## Ba2KNPo (Cmcm, orthorhombic)
HSE06 results
calculated Eg^dir: 1.59 eV

## CdCl (Immm)
HSE06 results
calculated Eg^dir: 3.23 eV

## manganese(II) carbodiimide (R-3m, rhombohedral)
HSE06 results
calculated Eg^dir: 3.83 eV

## magnesium selenate (Cmcm, orthorhombic)
HSE06 results
calculated Eg^dir: 5.45 eV

## AlGaBaTe4 (P4/nbm, tetragonal)
r2SCAN+rVV10 results
calculated Eg^dir: 1.30 eV

## Cs2AsF5 (Cmcm, orthorhombic)
HSE06 results
calculated Eg^dir: 6.60 eV

## Hg3Li2S4 (C2/m, monoclinic)
HSE06 results
calculated Eg^dir: 1.59 eV

## LiLa2OsO6 (C2/m)
HSE06 results
calculated Eg^dir: 2.60 eV
crystallographic density Dx: 7.74 g/cm³

## CrHgF8 (Cmmm, orthorhombic)
HSE06 results
calculated Eg^dir: 1.18 eV

## Hg2CuCs2O4 (C2/c, monoclinic)
r2SCAN+rVV10 results
calculated Eg^dir: 1.25 eV

## potassium hexabromostannate(IV) (Pnnm, orthorhombic)
HSE06 results
calculated Eg^dir: 3.08 eV

## U(BO3)2 (P-3m1)
HSE06 results
calculated Eg^dir: 3.00 eV

## PdHo2BaO5 (P4/mbm, tetragonal)
HSE06 results
remark: 4f levels left out
calculated Eg^dir: 4.01 eV

## NbLi2Se2Br (P63/mmc, hexagonal)
HSE06+D3 results
calculated Eg^dir: 1.77 eV
crystallographic density Dx: 5.58 g/cm³
formation energy ΔEcp relative to the most competing phases: 62 meV/atom

## double perovskite NbLuBa2O6
r²SCAN results
calculated Eg^dir: 3.47 eV

## CsCdAs (P-6m2)
HSEsol results
calculated Eg^dir: 0.55 eV
crystallographic density Dx: 5.24 g/cm³
formation energy ΔEcp relative to the most competing phases: 43 meV/atom

## BaTl2O2 (R-3m, rhombohedral)
r2SCANh results
calculated Eg^dir: 2.69 eV
calculated fundamental gap including spin–orbit effects: 2.41 eV
crystallographic density Dx: 8.31 g/cm³

## BiPbCsBr6 (P312, trigonal)
HSE06 results
calculated Eg^dir: 3.96 eV

## TiCrNaS4 (Pm, monoclinic)
HSE06 results
calculated Eg^dir: 1.16 eV

## Sr2CuGa2O7 (P-421m)
r²SCAN results
calculated Eg^dir: 0.63 eV

## K3AsO4 (I-42m, tetragonal)
HSE06 results
calculated Eg^dir: 5.23 eV
crystallographic density Dx: 2.80 g/cm³
formation energy ΔEcp relative to the most competing phases: 41 meV/atom
experimental value: K3AsO4 (phase not stated): density = 2.8 g/cm³ (298 K)

## K4CdAs2 (R-3m)
HSE06 results
calculated Eg^dir: 1.33 eV

## sodium tetrathiovanadate (P-421c, tetragonal)
r²SCAN results
calculated Eg^dir: 1.31 eV

## NbO(PO4) (P4/n)
HSE06 results
calculated Eg^dir: 5.20 eV

## Li2SiS3 (Cmc21, orthorhombic)
HSE06 results
calculated Eg^dir: 4.36 eV
crystallographic density Dx: 1.96 g/cm³
formation energy ΔEcp relative to the most competing phases: 3 meV/atom
experimental value: density = 1.97 g/cm³ (equilibrium orthorhombic, calculated from lattice parameters)

## hexagonal GST225
HSE06 results
calculated Eg^dir: 0.56 eV
experimental value: optical gap = 0.5 eV (hexagonal)

## Sn2Hg5F12 (P-1, triclinic)
HSE06 results
calculated Eg^dir: 2.90 eV

## CaTi2O4-type magnesium aluminium oxide
HSE06 results
calculated Eg^dir: 7.13 eV

## NaCdAsTe3 (R3m)
r²SCAN results
calculated Eg^dir: 0.62 eV

## double perovskite Ba2MnWO6 (Fm-3m)
r2SCANh results
calculated Eg^dir: 2.76 eV
crystallographic density Dx: 7.37 g/cm³

## Ba2MgB2O6 (R-3m, rhombohedral)
PBE results
calculated Eg^dir: 4.66 eV

## lithium calcium germanate (I-42m, tetragonal)
HSE06 results
calculated Eg^dir: 6.22 eV